r2SCAN+U run on SrBiCdFeO6 [Pc, monoclinic] finished: shear modulus = 70 GPa, Young's modulus (Y) = 181 GPa